With r²SCAN shifted to the HSE06 gap, we obtain for hexagonal BaSr<sub>2</sub>Y<sub>6</sub>O<sub>12</sub> in P-6 a refractive index at long wavelengths of 1.92, an electronic permittivity of 3.69, a refractive index at 589 nm of 1.95, a birefringence at long wavelengths of 0.017, a birefringence at 589 nm of 0.017 and a Abbe number of 43.

Calculations on rhombohedral SrCr<sub>2</sub>SnO<sub>6</sub> in R3 with r²SCAN+U yield a field gradient Vzz (Sr) of 9.87 ×10²¹ V/m², a field gradient's asymmetry (Sr) of 0.00, a quadrupole coupling size (Sr) of 72.8 MHz, a highest NQR line (Sr) of 12.1 MHz, a field gradient Vzz (Sn) of 5.49 ×10²¹ V/m² and a field gradient's asymmetry (Sn) of 0.00.

Calculations on monoclinic Tl<sub>2</sub>ScPuSe<sub>4</sub> in P2/m with r²SCAN+rVV10 yield a field gradient Vzz (Sc) of 0.56 ×10²¹ V/m², a field gradient's asymmetry (Sc) of 0.85, a quadrupole coupling size (Sc) of 2.96 MHz and a highest NQR line (Sc) of 0.585 MHz.

With r²SCAN, we obtain for the 1L-WSe<sub>2</sub>/a-Ta<sub>0.9</sub>Nb<sub>0.1</sub>O<sub>2.14</sub>N<sub>0.24</sub> interface (remark: a learned potential made the glass; this method failed its lab check) an insulator density of 6.712 g/cm³ and an insulator's optical permittivity of 4.396.

Calculations on BaDy2CuO5 in Pnma with r²SCAN+U yield a largest spin moment within a sphere without 4f moments of 0.65 μB and a best other order less best altermagnet of -2.2 meV per magnetic atom.

Calculations on a Li-for-Zn substitution (Li<sub>Zn</sub>) in rhombohedral ZnInGaO<sub>4</sub> in R3m with DD-RSH-CAM yield a transition level above valence band (+3/+2) of 0.65 eV, a transition level below conduction band (+3/+2) of 3.82 eV, a transition level above valence band (0/-1) of 1.95 eV and a transition level below conduction band (0/-1) of 2.52 eV.

With r²SCAN, we obtain for monoclinic AuSc<sub>6</sub>Se<sub>3</sub>S<sub>2</sub> in C2/m an electrons per atom (filled shells, S 3p) of 4.8 and a band centre from the Fermi level (filled shells, S 3p) of -5.42 eV.

Calculations on rhombohedral NaNi(CO<sub>3</sub>)<sub>2</sub> in R-3 with r²SCAN+U yield a states at the Fermi level of 0.17 per eV per atom.

With r²SCAN, we obtain for BaSi6N8 in Imm2 an energy above hull of 0.0 meV/atom, a cohesive energy of 5.88 eV/atom and a density of 3.86 g/cm³.

Calculations on KTiF2Cl2 in P4/mmm with r²SCAN (remark: without LO-TO splitting) yield a highest zone-center phonon of 510 cm-1.

With r²SCAN, we obtain for tetragonal RhCu<sub>2</sub>In in P4/mmm (+1.2% strain applied along the [001] axis) a lowest optical phonon at the zone centre (negative if imaginary) of 120.3 cm⁻¹.

With r²SCAN + spin-orbit coupling, we obtain for monoclinic PtGe<sub>2</sub>Te<sub>2</sub>Se<sub>2</sub> in C2/m (remark: The undoped crystal's own electrons and holes change the coefficient by 10 μV/K or more up to 10¹⁸ per cm³ at 300 K, up to 10¹⁹ at 600 K and up to 10²⁰ at 900 K, and the second set's often at heavier doping and lower temperature too. Those values, of which some even have their sign reversed, hang on the gap, and on giving electrons and holes the same relaxation time. r2SCAN usually makes a gap too narrow. HSE06 gives these bands a gap of 0.40 eV) a undoped Seebeck coefficient (third, 300 K) of -122 μV/K, a undoped Seebeck coefficient (third, 600 K) of -68 μV/K and a undoped Seebeck coefficient (third, 900 K) of -34 μV/K.